HSE06 run on LaAl3 (Pm-3m) (remark: doubtful: it includes the strain energy of another functional's geometry) finished: energy relative to the P63/mmc structure = 164.2 meV/atom
r2SCAN+U run on CuFeO5P (Pnma), at 600 kelvin finished: median free path (heat carriers) = 15 nm, median speed (heat carriers) = 3.2 km/s, median lifetime (heat carriers) = 4.4 ps
r2SCAN+rVV10 run on Na2Te2 (P63/mmc) finished: volume = 31.3 Å³ per atom
rVV10 run on 1T-VTe2 (P-3m1) finished: lowest optical phonon at the zone centre (negative if imaginary) = 97.94 cm⁻¹
r²SCAN run on KRuBi2O6 (R3) finished: net moment = 0.29 μB per atom
r2SCAN with hybrid band edges run on GaN/Ti0.6Pr0.4O1.8 interface (remark: a learned potential made the glass; this method failed a lab check: barrier for electrons; 4f levels left out) finished: electron barrier = 1.156 eV
r2SCAN+rVV10 run on Sb(0001) deposited on brookite-type TiO2(110) (remark: this method failed a lab check: a work of adhesion's change between two substrates) finished: work of separation = 0.34 J/m², work of adhesion (at most twice the metal's surface energy) = 0.34 J/m², contact angle = 83 degrees
r2SCAN with HSE06 band edges run on Zn2SiO4 (I-42d), Li substitutional on Zn (Li(Zn)), in the growth environment that most promotes this defect (remark: further charges may be stable) finished: formation energy with Fermi level at valence band top (charge 0) = 1.89 eV, formation energy with Fermi level at valence band top (charge -1) = 3.29 eV
AM05 run on AlAu6Pd2, (100)-oriented film, roughly 14 angstroms thick, using the ordered phase's crystallographic axes, outermost gold atoms replaced by silver finished: work function = 4.38 eV
r2SCAN+rVV10 run on C20H36Sn2 (P-1) finished: electrons per atom (filled shells, Sn 5s) = 1.1, band centre from the valence band top (filled shells, Sn 5s) = -7.91 eV, electrons per atom (filled shells, Sn 5p) = 1.8, electrons per atom (filled shells, C 2p) = 3.3, band centre from the valence band top (filled shells, C 2p) = -5.67 eV, electrons per atom (filled shells, H 1s) = 0.6
r2SCAN+rVV10 with HSE06 band edges run on ZnTmCsSe3 (Cmcm), missing Zn atom (v(Zn)) (remark: further charges may be stable) finished: unpaired electrons (charge +2) = 0.00, unpaired electrons (charge 0) = 0.00, unpaired electrons (charge -1) = 1, unpaired electrons (charge -2) = 0.00
HSE06+SOC run on Au2S (Pn-3m), holes finished: highest power factor over relaxation time (300 K) = 2.5 ×10¹⁰ W/(m K² s), highest power factor over relaxation time (600 K) = 11 ×10¹⁰ W/(m K² s), highest power factor over relaxation time (900 K) = 23 ×10¹⁰ W/(m K² s)
r²SCAN run on Pd8Sb2As (C2/m) finished: quadrupole coupling size (As) = 39.2 MHz, highest NQR line (As) = 20.5 MHz
HSE06 run on MnRb3O4 (C2) finished: calculated least direct gap = 3.81 eV
r2SCAN+rVV10 run on IrHg2F6 (P42/mnm) finished: cohesive energy = 3.09 eV/atom, density = 6.67 g/cm³, formation energy with spin-orbit coupling = -1.504 eV/atom
r²SCAN run on RhPd2Zn3Ga3 (P-62m) finished: resistivity times mean free path along worst axis = 11.9 ×10⁻¹⁶ Ω m²
r²SCAN run on Mn6LiO12 (P2/m), (101) surface plane finished: surface energy = 0.75 J/m²
r2SCAN+rVV10 run on Pa2LiKS6 (R3) finished: calculated band gap = 1.85 eV
r2SCAN+rVV10 run on C3H7FeN2O2S (P-1) finished: energy of formation = -0.21 eV per atom
r²SCAN run on HfNiF6 (R-3) finished: density = 5.19 g/cm³, energy above competing phases = 16 meV/atom, cohesive energy = 5.41 eV/atom
r²SCAN run on Al4Ni15Si (P4/mmm) finished: plasma frequency = 3.28 eV, rms Fermi velocity = 2.77 ×10⁵ m/s, resistivity times mean free path = 15.0 ×10⁻¹⁶ Ω m², lowest plasma frequency = 2.83 eV, highest plasma frequency = 3.49 eV, resistivity times mean free path along best axis = 13.5 ×10⁻¹⁶ Ω m²
r2SCAN+SOC run on NiRh2Si (Fm-3m) finished: orbital moments (spins along [1 1 −1], Ni) = 0.074 μB, orbital moments (spins along [1 −1 0], Ni) = 0.057 μB
r2SCAN with HSE06 band edges run on Ti3Ir–Ge(111) interface (remark: this method failed its lab check) finished: electron barrier = 0.35 eV, hole barrier = 0.30 eV
SCAN run on alpha-NaFeO2-type HfSrN2, (0001) in-plane biaxial strain of -1% finished: energy relative to the unstrained cell = 4.605 meV/atom, mean in-plane stress, positive in tension = -4.131 GPa
r2SCAN+rVV10 with HSE06 band edges run on SnAl4Se7 (Pc), Al self-interstitial (Al(i)) (remark: further charges may be stable) finished: unpaired electrons (charge +3) = 0.00, unpaired electrons (charge +2) = 1, unpaired electrons (charge +1) = 0.00, unpaired electrons (charge -1) = 0.00
r2SCAN+rVV10 run on W(110) deposited on Nb2O5(100) finished: spacing = 1.45 Å
r²SCAN run on Au6SrBa12 (Im-3) finished: net spin moment (with spin-orbit coupling) = 0.63 μB per formula unit
r²SCAN run on InPt4Dy (F-43m) finished: states at Fermi level with spin-orbit coupling = 0.54 per eV per atom
vdW-DF2 run on Ga3Fe (P42/mnm) finished: calculated band gap = 0.58 eV
r²SCAN run on Gd2Re3B6 (C2/c) finished: energy of formation = -0.55 eV per atom
r2SCAN+U run on CuSnB2O6 (P-1) finished: largest spin moment within a sphere = 0.77 μB
r²SCAN run on Tutton's salt K2Zn(SO4)2·6H2O finished: electron density of states mass = 0.53 m_e, effective density of conduction states at 300 K = 9.7e+18 per cm³, distance to the next conduction band = 0.91 eV, hole mass = 18 m_e, hole density of states mass = 15 m_e, effective density of valence states at 300 K = 1.5e+21 per cm³